r²SCAN predicts that Ca2Rh4InGe3 (P-4m2, #115) has a distance to the convex hull of 52 meV/atom, an atomisation energy per atom of 4.74 eV atom⁻¹, a density of states at the Fermi level of 0.42 per eV per atom, a band value of the electronic specific heat coefficient of 9.9 mJ/(mol K²) and a crystallographic density D_x of 7.38 g cm⁻³.

r²SCAN+rVV10 predicts that BaGeSe3 (Cmce, #64) has a molar heat capacity at constant volume at 50 K of 58.5 J/(mol K), a molar heat capacity at constant volume at 100 K of 92.0 J/(mol K), a molar heat capacity at constant volume at 200 K of 113.5 J/(mol K), a molar heat capacity at constant volume at 298 K of 119.0 J/(mol K), a molar heat capacity at constant volume at 600 K of 123.5 J/(mol K) and a molar heat capacity at constant volume at 1000 K of 124.0 J/(mol K).

r²SCAN gives YNbO4 (P2/c) a lattice vibrational entropy at 50 K of 4.8 J/(mol K), a lattice vibrational entropy at 100 K of 23.4 J/(mol K), a lattice vibrational entropy at 200 K of 69.0 J/(mol K), a lattice vibrational entropy at 298 K of 109.8 J/(mol K), a lattice vibrational entropy at 600 K of 198.6 J/(mol K) and a lattice vibrational entropy at 1000 K of 271.2 J/(mol K).

r²SCAN gives ζ-Ti4N3 a distance to the convex hull of 21 meV/atom, an atomisation energy per atom of 6.48 eV atom⁻¹, a density of states at the Fermi level of 0.50 per eV per atom, a band value of the electronic specific heat coefficient of 8.19 mJ/(mol K²) and a crystallographic density D_x of 5.19 g cm⁻³.

r²SCAN, harmonic, at constant volume gives InGa5N6 (P-4m2, #115) a harmonic heat capacity at 298 K by r2SCAN of 214 J/(mol K).

PBEsol+DMFT gives Mn6O (P-31m, #162) (-0.75% uniaxial strain along [11-20]) a Sommerfeld coefficient γ of 36.288 mJ/(mol K²).

r²SCAN predicts that Sc4Rh2PtIn (R-3m) has a distance to the convex hull of 93 meV/atom, an atomisation energy per atom of 5.32 eV atom⁻¹, a density of states at the Fermi level of 0.55 per eV per atom, a band value of the electronic specific heat coefficient of 10.40 mJ/(mol K²), a crystallographic density D_x of 7.91 g cm⁻³ and a formation energy with SOC of -0.929 eV atom⁻¹.

r²SCAN+rVV10 predicts that HfGeTe4 (Cmc21, #36) has a lattice vibrational entropy at 50 K of 41.4 J/(mol K), a lattice vibrational entropy at 100 K of 107.4 J/(mol K), a lattice vibrational entropy at 200 K of 197.4 J/(mol K), a lattice vibrational entropy at 298 K of 254.4 J/(mol K), a lattice vibrational entropy at 600 K of 357.0 J/(mol K) and a lattice vibrational entropy at 1000 K of 433.2 J/(mol K).